Simulation summary

When Ti3Te2O12 [P-31c] is calculated with r2SCAN meta-GGA, the volume of the unit cell is 394.7 Å³ and the number of atoms in the cell is 34.
When Si2Sn [I-4m2] is calculated with PET-OMat-S (machine-learned potential), the volume of the unit cell is 301.4 Å³ and the number of formula units Z is 4.
When Hg2Zn4TeSSe4 [C2] is calculated with r2SCAN meta-GGA, the unit cell volume is 603.9 Å³ and the number of atoms in the cell is 24.
We ran HSE12s on Nb4Co5Ir3 [P2/m] (remark: doubtful) and found that its unit-cell volume is 178.7 Å³, its number of formula units Z is 1 and its volume per atom is 14.89 Å³.
We ran SCAN on LaOBr [P4/nmm] and found that its conventional cell volume (6 atoms) is 129.7 Å³ and its volume per atom is 21.61 Å³.
When AlRuY2 [Fm-3m] is calculated with r2SCAN meta-GGA, the cell volume is 344.3 Å³, the number of formula units Z is 4 and the volume per atom is 21.52 Å³.
We ran rVV10 on Zn8Te3Se5 [Cm] and found that its cell volume V is 824.2 Å³ and its number of atoms in the cell is 32.
When As2Ni2Ti [P-3m1] is calculated with vdW-DF-cx, the unit cell volume is 75.46 Å³, the number of atoms in the cell is 5 and the volume per atom is 15.09 Å³.
When W2GeP [Cmm2] is calculated with r2SCAN+rVV10, the unit-cell volume is 115.4 Å³, the number of atoms in the cell is 8 and the volume per atom is 14.43 Å³.
When AlBN2 [P-4m2] is calculated with DFT (PBEsol), the volume of the conventional unit cell is 32.22 Å³, the number of formula units Z is 1 and the volume per atom is 8.056 Å³.
When C6Ge3HfTa2 [P3m1] is calculated with HSE06 hybrid DFT, the unit cell volume (12 atoms) is 160.4 Å³ and the volume per atom is 13.37 Å³.
We ran DFT (PBEsol) on Nb3Ru2Cu [P4/mmm] and found that its volume of the unit cell (Z = 1) is 91.14 Å³.